Calculations on YbPtP [No. 187] with r²SCAN yield an electron occupation of the 5d subshell per ytterbium atom of 1.8, an electron occupation of the 4f subshell per ytterbium atom of 13.6, an occupied Yb 4f band center relative to the Fermi level of -0.65 eV, an electron occupation of the 5d subshell per platinum atom of 8.9, an occupied Pt 5d band center relative to the Fermi level of -3.93 eV and an electron occupation of the 3p subshell per phosphorus atom of 3.7.
Calculations on Cs2PdPt3O6 [No. 166] with r²SCAN yield an electron occupation of the 5p subshell per cesium atom of 5.9, a DOS-weighted average of E − E_VBM over occupied Cs 5p states of -9.45 eV, an electron occupation of the 4d subshell per palladium atom of 8.0, a DOS-weighted average of E − E_VBM over occupied Pd 4d states of -4.71 eV, an electron occupation of the 5d subshell per platinum atom of 8.3 and a DOS-weighted average of E − E_VBM over occupied Pt 5d states of -2.74 eV.
Calculations on LaPtCuGa2 [No. 129] with r²SCAN yield an electron occupation of the 3d subshell per copper atom of 9.6, an occupied Cu 3d band center relative to the Fermi level of -3.39 eV, an electron occupation of the 4s subshell per gallium atom of 1.2, an occupied Ga 4s band center relative to the Fermi level of -6.55 eV, an electron occupation of the 4p subshell per gallium atom of 2.3 and an occupied Ga 4p band center relative to the Fermi level of -2.88 eV.
Calculations on Ac2NpPuN6 [No. 14] with r²SCAN yield an electron occupation of the 5f subshell per neptunium atom of 3.9, a DOS-weighted average of E − E_VBM over occupied Np 5f states of -1.40 eV, an electron occupation of the 6d subshell per plutonium atom of 1.8, a DOS-weighted average of E − E_VBM over occupied Pu 6d states of -3.46 eV, an electron occupation of the 5f subshell per plutonium atom of 5.0 and a DOS-weighted average of E − E_VBM over occupied Pu 5f states of -1.64 eV.
Calculations on Pd12Cu6Sb [R-3] with r²SCAN yield an electron occupation of the 4d subshell per palladium atom of 9.4, an occupied Pd 4d band center relative to the Fermi level of -2.65 eV, an electron occupation of the 3d subshell per copper atom of 9.8, an occupied Cu 3d band center relative to the Fermi level of -2.12 eV, an electron occupation of the 5s subshell per antimony atom of 1.5 and an occupied Sb 5s band center relative to the Fermi level of -10.54 eV.
With r²SCAN, we obtain for Ba4Ru3NbO12 [No. 166] an electron occupation of the 2p subshell per oxygen atom of 5.0 and an occupied O 2p band center relative to the Fermi level of -4.26 eV.
Calculations on C18H14ClN3 [No. 2] with r²SCAN+rVV10 yield an electron occupation of the 3p subshell per chlorine atom of 5.1 and a DOS-weighted average of E − E_VBM over occupied Cl 3p states of -4.36 eV.
With r²SCAN, we obtain for LaAg2F11 [No. 72] an electron occupation of the 2p subshell per fluorine atom of 5.4 and a DOS-weighted average of E − E_VBM over occupied F 2p states of -2.84 eV.